Calculated properties

With r²SCAN+D3(BJ), we obtain for Ta3Te2Se4 [Cm] a cell volume of 428.7 Å³ and a number of atoms in the cell of 18. With BLYP, we obtain for magnetite (ferrosoferric oxide) a cell volume of 609.8 Å³, a number of formula units Z of 8 and a volume per atom of 10.89 Å³.